Computed values

r2SCAN run on HfTi2NiPd3As4 [No. 6] finished: cell volume = 182.1 Å³, number of atoms in the cell = 11, volume per atom = 16.55 Å³
r2SCAN+rVV10 run on BaSnSe2S [No. 62] finished: cell volume (20 atoms) = 537.0 Å³
r2SCAN run on LiLaHfTiO6 [No. 216] finished: cell volume (40 atoms) = 498.8 Å³
PET-OMat-S (machine-learned potential) run on Fe [I4/mmm] finished: cell volume = 22.59 Å³, number of atoms in the cell = 2
PBEsol run on CdHgTe2 [P3m1] finished: cell volume (4 atoms) = 136.9 Å³, volume per atom = 34.22 Å³
r2SCAN run on Ba3NbFe2S9 [No. 164] finished: cell volume = 333.6 Å³, number of atoms in the cell = 15
r2SCAN run on La2Cu2GeZn [No. 187] finished: cell volume = 133.3 Å³, number of atoms in the cell = 6, volume per atom = 22.21 Å³
EAM (force field) run on CoCu4 [No. 12] finished: cell volume (10 atoms) = 117.0 Å³
PET-MAD-S 1.6 (machine-learned potential) run on C15 CaAl2 [No. 227] finished: cell volume (24 atoms) = 511.2 Å³, volume per atom = 21.30 Å³
MACE-MPA-0 (machine-learned potential) run on Ca2ZrSnPN3 [No. 6] finished: cell volume = 125.5 Å³, number of formula units Z = 1
HSE06 run on ZnAlAsSe [Pmm2] finished: cell volume = 92.32 Å³, number of atoms in the cell = 4, volume per atom = 23.08 Å³
r2SCAN run on LiMnGe [No. 216] finished: cell volume = 215.2 Å³, number of formula units Z = 4
r2SCAN run on AgNbO3 [P-62m] finished: cell volume (20 atoms) = 285.2 Å³
rigid-ion Morse (force field) run on ordered Zr0.75Ti0.25O2 [No. 38] (remark: doubtful) finished: cell volume (24 atoms) = 258.8 Å³
PBE run on CaUIr2 [No. 166] finished: cell volume (hexagonal axes) = 267.0 Å³, number of atoms in the cell = 12, volume per atom = 22.25 Å³
SCAN+rVV10 run on Ta3TiV2N6 [No. 174] finished: cell volume = 124.3 Å³, number of formula units Z = 1, volume per atom = 10.36 Å³
PET-OMat-S (machine-learned potential) run on Cd2Sn3O8 [No. 12] finished: cell volume = 371.6 Å³, number of atoms in the cell = 26
SevenNet-0 (machine-learned potential) run on Mg4GeSiO8 [No. 156] finished: cell volume = 155.2 Å³, number of formula units Z = 1
PET-MAD-S 1.6 (machine-learned potential) run on HfSi2N4 [Cc] finished: cell volume (Z = 4) = 298.7 Å³, volume per atom = 10.67 Å³
r2SCAN run on Gd2W4O15 [P21/c] finished: cell volume (42 atoms) = 686.3 Å³
BEEF-vdW run on TlIO3 (thallium(I) iodate) [No. 160] finished: cell volume (hexagonal axes, Z = 3) = 312.2 Å³
r2SCAN run on NaZrReH6 [No. 216] finished: cell volume = 310.7 Å³, number of atoms in the cell = 36
r2SCAN run on TaMoW8 [No. 2] finished: cell volume (Z = 1) = 160.5 Å³
r2SCAN+rVV10 run on RbAlTe2 [No. 140] finished: cell volume = 539.0 Å³, number of atoms in the cell = 16, volume per atom = 33.69 Å³
r2SCAN run on Sr3CaPb12 [Im-3m] finished: cell volume = 995.8 Å³, number of atoms in the cell = 32
r2SCAN run on Ho2Ni3B6 [No. 65] finished: cell volume (Z = 2) = 227.7 Å³
PBE run on Ru3Ni2 [No. 164] finished: cell volume = 69.08 Å³, number of atoms in the cell = 5
HSE06 run on RuCo5 [No. 65] (remark: doubtful: it relaxed to a cell whose proportions differ from the given one's by over 8%) finished: cell volume = 147.4 Å³, number of formula units Z = 2
r2SCAN run on Ag6VF12 [R-3] finished: cell volume (hexagonal axes, Z = 3) = 852.7 Å³
r2SCAN+SOC run on MgSn [No. 221] finished: cell volume (Z = 1) = 47.52 Å³
PET-OMat-S+D3(BJ) (machine-learned potential) run on HLuO2 [No. 205] finished: cell volume = 158.5 Å³, number of formula units Z = 4, volume per atom = 9.908 Å³
PBEsol run on Y3Ge2 [No. 127] finished: cell volume (10 atoms) = 236.4 Å³